DFT results

- tetragonal WO3 in #129: DFT-PBEsol median energy of optical excitations 4.311 eV
- CoHfNb metallic glass (atomic ratio Co:Hf:Nb = 78:14:8): DFT-r2SCAN (remark: a learned potential made the glass) harmonic specific heat at 500 K 0.311 kJ/(kg K), harmonic specific heat at 600 K 0.313 kJ/(kg K)
- 6H-ZnS, at 3 GPa: r²SCANh calculated minimum direct energy gap 3.602 eV [experiment: ZnS (6H, P63mc) at ambient pressure: band gap 3.84 eV]
- AgZnInSe3 in Cm: SevenNet-0+D3(BJ) (machine-learned potential) highest Gamma-point phonon wavenumber of the calculated cell 212.8 cm^-1
- InTa3O9 in #11, electrons: HSE06 with spin–orbit coupling Seebeck coefficient (1e+18 cm⁻³ doping, 300 K) -497 μV K⁻¹, Seebeck coefficient (1e+19 cm⁻³ doping, 300 K) -302 μV K⁻¹, Seebeck coefficient (1e+20 cm⁻³ doping, 300 K) -129 μV K⁻¹, Seebeck coefficient (1e+21 cm⁻³ doping, 300 K) -55 μV K⁻¹
- Rb2PtC2 in #164: DFT-r2SCAN number of 4p electrons per rubidium atom in filled states 6.0, occupied Rb 4p band centre relative to the VBM -11.78 eV, number of 5d electrons per platinum atom in filled states 9.1, occupied Pt 5d band centre relative to the VBM -1.98 eV, number of 2p electrons per carbon atom in filled states 3.3, occupied C 2p band centre relative to the VBM -3.84 eV
- SiO2 in #20, holes: r²SCAN with spin–orbit coupling max. power factor/τ (T = 300 K) 13 ×10¹⁰ W/(m K² s), max. power factor/τ (T = 600 K) 27 ×10¹⁰ W/(m K² s), max. power factor/τ (T = 900 K) 34 ×10¹⁰ W/(m K² s)
- boron subarsenide (B6As), point defect C_As: r²SCAN with HSE06 band edges ε(-1/0) − Ev 0.14 eV, Ec − ε(-1/0) 3.26 eV
- rhombohedral RbIO3(11-20)/trigonal CaMg2N2(0001) interface: r²SCAN+rVV10 W_sep 0.770 J/m^2, shortest interfacial contact distance 1.93 angstrom, potential step due to the interface dipole 0.397 eV
- SrAl2Ge2 in #62: DFT-r2SCAN electric field gradient Vzz at Sr -2.54 ×10²¹ V/m², electric field gradient asymmetry η at the strontium nucleus 0.63, abs(CQ) for Sr 18.7 MHz, highest-frequency Sr NQR line 3.02 MHz
- Sc7Fe2Te2 in #44: DFT-r2SCAN C44 41.3 GPa, C55 47.0 GPa, C66 52.3 GPa
- K3Ti(O2)2F3 in #63: DFT-r2SCAN energy separation between the two highest valence bands 0.00 eV